First-principles data

Compound, Space group, System, Functional, Median ħω of optical transitions [eV]
orthorhombic AlGaS2Te, Pmm2, (2+2) SL, HSE06, 6.622
monoclinic AgNbO3 (silver metaniobate), C2/m, -, LAK, 6.955
Ca2TiGeO6, I4/m, -, PBEsol, 7.469